* Ba2YAg5S6 [C2/m]: DFT-r2SCAN volume of the unit cell 651.9 Å³, number of atoms in the cell 28
* Ba2AuP (barium gold phosphide) [#160]: DFT-r2SCAN volume of the unit cell (hexagonal axes) 442.5 Å³, number of formula units Z 3